With DFT (r2SCAN), we obtain for HoNiP [P6₃/mmc, hexagonal] an energy above hull (E_hull) of 0.0 meV atom⁻¹, a DOS at the Fermi level of 0.44 per eV per atom, an unenhanced Sommerfeld coefficient γ of 3.12 mJ/(mol K²) and a mass density of 8.54 g cm⁻³.

Calculations on Nb₅W₄Mn [P4/mmm, tetragonal] with DFT (r2SCAN) yield an energy above hull (E_hull) of 50 meV atom⁻¹, a cohesive energy of the solid of 6.73 eV per atom, a DOS at the Fermi level of 0.64 per eV per atom, an unenhanced Sommerfeld coefficient γ of 15.0 mJ/(mol K²), a mass density of 12.58 g cm⁻³ and a formation enthalpy with spin-orbit coupling of 0.007 eV per atom.